Task: estimate the PBEsol result for B2GaInN4 (space group I-42m).
Answer: vt (polycrystal) 4.837 km/s and elastic Debye temperature θD 765.7 K

Task: estimate the r2SCAN result for AcLaSe2Te2Tl2 (space group P2/m).
Answer: vt (polycrystal) 1.625 km/s and elastic Debye temperature θD 161.5 K

Q: What does PBEsol give for AgAuH6K2 (space group I4/mmm)?
A: The vt (polycrystal) is 1.832 km/s and the elastic Debye temperature θD is 253.0 K.

Q: What does PBEsol give for Mg2NbO3 (space group C2/m)?
A: The vt (polycrystal) is 4.939 km/s and the elastic Debye temperature θD is 764.9 K.

Task: estimate the PBEsol result for Ag2CuS4Sn (space group Fmm2).
Answer: vt (polycrystal) 1.859 km/s and elastic Debye temperature θD 225.2 K

Q: What does PBEsol give for CdMg4SSe4 (space group Imm2)?
A: The vt (polycrystal) is 2.083 km/s and the elastic Debye temperature θD is 236.3 K.